Calculations on MgPt5 in Cmmm with r²SCAN yield a mean Bader basin volume (Mg) of 4.8 Å³ and a mean Bader basin volume (Pt) of 17.3 Å³. Calculations on RbLi2SbI6 in R-3 with r2SCAN+rVV10 yield a mean Bader basin volume (Rb) of 30.0 Å³, a mean Bader basin volume (Li) of 4.2 Å³, a mean Bader basin volume (Sb) of 22.8 Å³ and a mean Bader basin volume (I) of 50.9 Å³. With r2SCAN+rVV10, we obtain for Ba2OS in R-3m a mean Bader basin volume (Ba) of 26.1 Å³, a mean Bader basin volume (O) of 19.2 Å³ and a mean Bader basin volume (S) of 33.3 Å³. Calculations on KHgAsO4 in I-4 with r²SCAN yield a mean Bader basin volume (K) of 20.6 Å³, a mean Bader basin volume (Hg) of 23.9 Å³, a mean Bader basin volume (As) of 8.2 Å³ and a mean Bader basin volume (O) of 18.0 Å³. Calculations on Mg2ZrPt5 in I4/mmm with r²SCAN yield a mean Bader basin volume (Mg) of 5.1 Å³, a mean Bader basin volume (Zr) of 11.7 Å³ and a mean Bader basin volume (Pt) of 21.0 Å³. With r²SCAN, we obtain for Pd7As2Te in I4/mmm a mean Bader basin volume (Pd) of 16.9 Å³, a mean Bader basin volume (As) of 14.6 Å³ and a mean Bader basin volume (Te) of 20.4 Å³. With r²SCAN, we obtain for Fr4Ca3H10 in I4/mmm a mean Bader basin volume (Fr) of 42.2 Å³, a mean Bader basin volume (Ca) of 14.7 Å³ and a mean Bader basin volume (H) of 15.7 Å³. Calculations on CsV3O6(SeO3)2 in P6_3 with r²SCAN yield a mean Bader basin volume (Cs) of 34.1 Å³, a mean Bader basin volume (V) of 6.5 Å³, a mean Bader basin volume (Se) of 16.0 Å³ and a mean Bader basin volume (O) of 14.2 Å³. Calculations on CsPb2VI8 in P-1 with r2SCAN+U+rVV10 yield a mean Bader basin volume (Cs) of 40.9 Å³, a mean Bader basin volume (Pb) of 27.8 Å³, a mean Bader basin volume (V) of 11.6 Å³ and a mean Bader basin volume (I) of 48.3 Å³. Calculations on K2HgS2 in Pbcm with r2SCAN+rVV10 yield a mean Bader basin volume (K) of 21.6 Å³, a mean Bader basin volume (Hg) of 30.5 Å³ and a mean Bader basin volume (S) of 35.9 Å³. With r²SCAN, we obtain for Fr2EuF4 in I4/mmm a mean Bader basin volume (Fr) of 42.2 Å³, a mean Bader basin volume (Eu) of 18.0 Å³ and a mean Bader basin volume (F) of 17.8 Å³. With r²SCAN, we obtain for RhPtZn in Pm a mean Bader basin volume (Rh) of 15.1 Å³, a mean Bader basin volume (Pt) of 16.8 Å³ and a mean Bader basin volume (Zn) of 10.3 Å³. With r²SCAN, we obtain for K2URuO6 in Fm-3m a mean Bader basin volume (K) of 16.3 Å³, a mean Bader basin volume (U) of 14.1 Å³, a mean Bader basin volume (Ru) of 10.6 Å³ and a mean Bader basin volume (O) of 13.0 Å³. Calculations on Ca4ScS5 in I4/mmm with r²SCAN yield a mean Bader basin volume (Ca) of 12.9 Å³, a mean Bader basin volume (Sc) of 12.1 Å³ and a mean Bader basin volume (S) of 30.9 Å³. Calculations on NbMnCo2 in Fm-3m with r²SCAN yield a mean Bader basin volume (Nb) of 13.5 Å³, a mean Bader basin volume (Mn) of 11.7 Å³ and a mean Bader basin volume (Co) of 13.9 Å³. Calculations on Sn2SeS3 in Cm with r2SCAN+rVV10 yield a mean Bader basin volume (Sn) of 15.0 Å³, a mean Bader basin volume (Se) of 30.1 Å³ and a mean Bader basin volume (S) of 27.9 Å³. With r²SCAN, we obtain for BaPd2Ge in Cmcm a mean Bader basin volume (Ba) of 28.3 Å³, a mean Bader basin volume (Pd) of 23.6 Å³ and a mean Bader basin volume (Ge) of 18.6 Å³. Calculations on TaFeCo in Imma with r²SCAN yield a mean Bader basin volume (Ta) of 14.8 Å³, a mean Bader basin volume (Fe) of 11.9 Å³ and a mean Bader basin volume (Co) of 12.6 Å³. With r²SCAN, we obtain for Cu2GaS3 in Imm2 a mean Bader basin volume (Cu) of 13.2 Å³, a mean Bader basin volume (Ga) of 12.5 Å³ and a mean Bader basin volume (S) of 23.4 Å³. Calculations on Rb3TiSe3 in C2/m with r2SCAN+rVV10 yield a mean Bader basin volume (Rb) of 30.1 Å³, a mean Bader basin volume (Ti) of 12.4 Å³ and a mean Bader basin volume (Se) of 45.2 Å³. With r2SCAN+U, we obtain for RbCrMo2O8 in P-3m1 a mean Bader basin volume (Rb) of 25.4 Å³, a mean Bader basin volume (Cr) of 7.5 Å³, a mean Bader basin volume (Mo) of 11.5 Å³ and a mean Bader basin volume (O) of 17.7 Å³. Calculations on Y2ZrS5 in Pnma with r²SCAN yield a mean Bader basin volume (Y) of 14.3 Å³, a mean Bader basin volume (Zr) of 12.3 Å³ and a mean Bader basin volume (S) of 24.5 Å³. Calculations on MgTa2O6 in P321 with r²SCAN yield a mean Bader basin volume (Mg) of 4.5 Å³, a mean Bader basin volume (Ta) of 9.1 Å³ and a mean Bader basin volume (O) of 12.7 Å³. With r2SCAN+rVV10, we obtain for C20H18N2O8 in P-1 a mean Bader basin volume (C) of 9.4 Å³, a mean Bader basin volume (H) of 4.9 Å³, a mean Bader basin volume (O) of 16.7 Å³ and a mean Bader basin volume (N) of 12.7 Å³. With r2SCAN+rVV10, we obtain for Hg2PaF7 in Cc a mean Bader basin volume (Hg) of 23.3 Å³, a mean Bader basin volume (Pa) of 13.9 Å³ and a mean Bader basin volume (F) of 13.5 Å³. Calculations on LaRh4O8 in R-3m with r²SCAN yield a mean Bader basin volume (La) of 20.1 Å³, a mean Bader basin volume (Rh) of 12.1 Å³ and a mean Bader basin volume (O) of 13.3 Å³. Calculations on ordered Cs0.625Rb0.375Br in R-3m with r2SCAN+rVV10 yield a mean Bader basin volume (Cs) of 40.6 Å³, a mean Bader basin volume (Rb) of 30.5 Å³ and a mean Bader basin volume (Br) of 48.8 Å³. With r²SCAN, we obtain for RhNb3S6 in P-1 a mean Bader basin volume (Rh) of 14.4 Å³, a mean Bader basin volume (Nb) of 12.7 Å³ and a mean Bader basin volume (S) of 21.1 Å³. With r²SCAN, we obtain for Fe2NbAl in P4/mmm a mean Bader basin volume (Fe) of 15.5 Å³, a mean Bader basin volume (Nb) of 14.2 Å³ and a mean Bader basin volume (Al) of 9.2 Å³. Calculations on SiNF in Pmn21 with r2SCAN+rVV10 yield a mean Bader basin volume (Si) of 3.0 Å³, a mean Bader basin volume (N) of 16.4 Å³ and a mean Bader basin volume (F) of 14.3 Å³. With r²SCAN, we obtain for CaEu4F10 in Immm a mean Bader basin volume (Ca) of 11.8 Å³, a mean Bader basin volume (Eu) of 18.2 Å³ and a mean Bader basin volume (F) of 15.1 Å³. Calculations on HfTaCAs in P-3m1 with r²SCAN yield a mean Bader basin volume (Hf) of 12.5 Å³, a mean Bader basin volume (Ta) of 12.5 Å³, a mean Bader basin volume (C) of 13.2 Å³ and a mean Bader basin volume (As) of 21.4 Å³.